First-principles data

According to HSE06, CaGe4O9 (P321, No. 150) has a computed direct band gap of 5.19 eV, a computed E_g (with SOC) of 5.13 eV, a density ρ of 4.57 g/cm^3 and an E_compound − E_competing phases of 49 meV per atom. In the lab, CaGe4O9 (hexagonal) shows a density of 4.61 g/cm³.
According to HSE06, TiNiCsOF5 (Imma, No. 74) has a computed direct band gap of 4.58 eV.
According to HSE06, HgAg2SiTeSe3 (Cm, No. 8) has a computed direct band gap of 0.86 eV, a computed E_g (with SOC) of 0.79 eV and a computed lowest direct bandgap including spin-orbit interaction of 0.79 eV.
According to HSE06, Am5AgS8 (I-4, No. 82) has a computed direct band gap of 1.23 eV.
According to r2SCAN+rVV10, Bi2CaBa2 (P-3m1, No. 164) has a computed direct band gap of 0.42 eV and a computed E_g (with SOC) of 0.29 eV.
According to HSE06, PdCuLi2O4 (P2/m, No. 10) has a computed direct band gap of 2.42 eV.
At the HSE06 level, CdRbCsBr4 (Ama2, No. 40) shows a computed direct band gap of 4.75 eV, a computed E_g (with SOC) of 4.57 eV and a computed lowest direct bandgap including spin-orbit interaction of 4.57 eV.
At the HSE06 level, Ga2BiS4 (P4/nnc, No. 126) shows a computed direct band gap of 3.44 eV, a computed E_g (with SOC) of 2.40 eV and a computed lowest direct bandgap including spin-orbit interaction of 2.61 eV.
According to HSE06, WCsBr6 (C2/c, No. 15) has a computed direct band gap of 1.16 eV.
According to HSE06, PaAlBaO5 (C2/c, No. 15) has a computed direct band gap of 5.34 eV, a computed E_g (with SOC) of 5.05 eV and a computed lowest direct bandgap including spin-orbit interaction of 5.07 eV.
According to r2SCAN+rVV10, ordered CsCuTe3.5Se0.5 (P2_1, No. 4) has a computed direct band gap of 0.78 eV.
According to HSE06, BiRbCs (R3m, No. 160) has a computed direct band gap of 0.65 eV and a computed E_g (with SOC) of 0.00 eV.
According to HSE06, MoLuO4Br (P-1, No. 2) has a computed direct band gap of 3.29 eV and a computed E_g (with SOC) of 2.99 eV.
At the HSE06 level, GaMnF3 (R3m, No. 160) shows a computed direct band gap of 4.51 eV, a density ρ of 3.95 g/cm^3 and an E_compound − E_competing phases of 155 meV per atom.
At the HSE06 level, GdYb2VO6 (C2/m) shows a computed direct band gap of 0.68 eV.
At the HSE06 level, KLiBe2As2 (P-3m1) shows a computed direct band gap of 2.25 eV and a computed E_g (with SOC) of 1.86 eV.
According to r2SCAN+rVV10, LiPb2BiTe4 (P2/m) has a computed direct band gap of 0.57 eV and a computed E_g (with SOC) of 0.00 eV.
According to r2SCAN, AuKCsH3 (P6_3/mmc, No. 194) has a computed direct band gap of 2.88 eV and a computed E_g (with SOC) of 2.55 eV.
At the r2SCANh level, CuBi2KS4 (Cmc2_1, No. 36) shows a computed direct band gap of 1.50 eV, a density ρ of 5.40 g/cm^3 and an E_compound − E_competing phases of 0 meV per atom.
According to r2SCAN+rVV10, SnHg2Se4 (I-4, No. 82) has a computed direct band gap of 0.56 eV and a computed E_g (with SOC) of 0.45 eV.
According to HSE06, C6H6IKO4S (P2_1/c, No. 14) has a computed direct band gap of 4.68 eV, a computed E_g (with SOC) of 4.56 eV and a computed lowest direct bandgap including spin-orbit interaction of 4.58 eV.
According to HSE06, Ca2OSe (Pmmn, No. 59) has a computed direct band gap of 3.20 eV and a computed E_g (with SOC) of 3.15 eV.
According to HSE06, Y7O7Te2Cl2F (R3m, No. 160) has a computed direct band gap of 1.52 eV and a computed E_g (with SOC) of 1.18 eV.
At the HSE06 level, AgMg4(AsO4)3 (I-42d) shows a computed direct band gap of 4.05 eV and a computed E_g (with SOC) of 3.88 eV.